At the optB86b-vdW level, rhombohedral boron trisulfide (B2S3) [R-3, #148] shows an energy barrier for interlayer sliding of 1.64 meV/Å^2.

At the r²SCAN+D4 level, ScTe2S [Cmcm] shows an energy barrier for interlayer sliding of 3.55 meV/Å^2 and an energy barrier for interlayer sliding at the more resistant gap if two exist of 3.55 meV/Å^2.

At the r²SCAN+rVV10 level, Ni2SbTe2 [P63/mmc] shows an energy barrier for interlayer sliding of 5.03 meV/Å^2 and an energy barrier for interlayer sliding at the more resistant gap if two exist of 5.03 meV/Å^2.

According to r²SCAN+rVV10, orthorhombic NiNbTe5 [Cmcm, #63] has an energy barrier for interlayer sliding of 3.87 meV/Å^2 and an energy barrier for interlayer sliding at the more resistant gap if two exist of 3.87 meV/Å^2.